According to PBEsol+DMFT, orthorhombic AgCuCoSn in Pmmm has a γ of 10.104 mJ/(mol K²). According to PBEsol+DMFT, Mo3Co3Al2 in R32 has a γ of 21.760 mJ/(mol K²).